Q: What does r²SCAN give for phosphorus dissolved at low concentration in Al3C8V12 (P63/mcm, No. 193) (remark: it replaces Al; with a chemical potential of -0.76 eV for the replaced atom)?
A: The heat of solution from its element is -0.43 eV.

Task: estimate the r²SCAN result for a dilute Fe solute in θ-CuAl2 (I4/mcm) (remark: it replaces Cu; with a chemical potential of -0.48 eV for the replaced atom).
Answer: heat of solution from its element -0.12 eV

Task: estimate the r²SCAN result for a dilute Ni solute in Nb5Si3 (P63/mcm) (remark: it replaces Si; with a chemical potential of -1.37 eV for the replaced atom).
Answer: heat of solution from its element 0.13 eV

Q: What does r²SCAN give for cobalt dissolved at low concentration in tetrapalladium sulfide (Pd4S) (P-421c, No. 114) (remark: it replaces Pd; with a chemical potential of -0.01 eV for the replaced atom)?
A: The heat of solution from its element is 0.48 eV.

Q: What does r²SCAN give for a dilute Te solute in Fe2Si (P-3m1) (remark: it replaces Si; with a chemical potential of -0.39 eV for the replaced atom)?
A: The heat of solution from its element is 3.12 eV.

Q: What does r²SCAN give for iridium dissolved at low concentration in Cu3Ti-type Cu3Sn (remark: it replaces Cu; with a chemical potential of 0.0 eV for the replaced atom)?
A: The heat of solution from its element is -0.11 eV.

Task: estimate the r²SCAN result for dilute B_Si in NiPt3Si4 (P21/m, No. 11) (remark: with a chemical potential of -0.37 eV for the replaced atom).
Answer: heat of solution from its element 0.84 eV

Q: What does r²SCAN give for cobalt dissolved at low concentration in CuAu-I-type IrMn (remark: it replaces Ir; with a chemical potential of -0.66 eV for the replaced atom)?
A: The heat of solution from its element is 0.07 eV.

Task: estimate the r²SCAN result for a dilute Si solute in Mn3B4 (Immm) (remark: it replaces Mn; with a chemical potential of -0.86 eV for the replaced atom).
Answer: heat of solution from its element 1.75 eV

Task: estimate the r²SCAN result for silicon dissolved at low concentration in bcc elemental tantalum (remark: it replaces Ta).
Answer: heat of solution from its element -0.60 eV, heat of solution at saturation 1.33 eV, change of volume -5.2 Å³ per solute atom and strongest binding with a neighbouring vacancy 0.65 eV

Task: estimate the r²SCAN result for gallium dissolved at low concentration in PtSc3Si3 (Pnma, No. 62) (remark: it replaces Si; with a chemical potential of -1.2 eV for the replaced atom).
Answer: heat of solution from its element -0.86 eV

Q: What does r²SCAN give for arsenic dissolved at low concentration in Ge2Ni2Y (I4/mmm, No. 139) (remark: it replaces Ge; with a chemical potential of -0.95 eV for the replaced atom)?
A: The heat of solution from its element is -1.38 eV.

Task: estimate the r²SCAN result for silicon dissolved at low concentration in AlC2Zr3 MAX phase (P63/mmc, No. 194) (remark: it replaces Al; with a chemical potential of -0.73 eV for the replaced atom).
Answer: heat of solution from its element -1.10 eV

Q: What does r²SCAN give for silicon dissolved at low concentration in body-centered tetragonal indium metal (remark: it replaces In)?
A: The heat of solution from its element is 1.31 eV, the heat of solution at saturation is 1.31 eV and the change of volume is -7.8 Å³ per solute atom.

Q: What does r²SCAN give for dilute Zr_Ta in WC-type tantalum(III) nitride (remark: with a chemical potential of -1.59 eV for the replaced atom)?
A: The heat of solution from its element is -1.73 eV.

Task: estimate the r²SCAN result for iron dissolved at low concentration in HfN2Ti (P4/mmm, No. 123) (remark: it replaces Ti; with a chemical potential of -2.13 eV for the replaced atom).
Answer: heat of solution from its element 0.92 eV

Q: What does r²SCAN give for a dilute Si solute in D019 WCo3 (P63/mmc) (remark: it replaces Co; with a chemical potential of 0.0 eV for the replaced atom)?
A: The heat of solution from its element is -0.72 eV.

Q: What does r²SCAN give for copper dissolved at low concentration in In4Pd2Y5 (Pbam, No. 55) (remark: it replaces Pd; with a chemical potential of -1.51 eV for the replaced atom)?
A: The heat of solution from its element is -0.04 eV.

Q: What does r²SCAN give for molybdenum dissolved at low concentration in orthorhombic platinum monosilicide (Pnma, No. 62) (remark: it replaces Pt; with a chemical potential of -1.38 eV for the replaced atom)?
A: The heat of solution from its element is -0.60 eV.